Calculated properties

r2SCAN predicts that cubic YRu2 [Fd-3m, No. 227] has a largest atomic moment of 0.20 μB, a magnetisation of 0.07 T, a size of the spin polarisation at Fermi level of 44 % and a lead of parallel spins over the best other order of 3 meV per magnetic atom. r2SCAN+rVV10 gives orthorhombic Ba4Ti3GeO12 [Amm2, No. 38] (no spin) a computed band gap of 2.27 eV.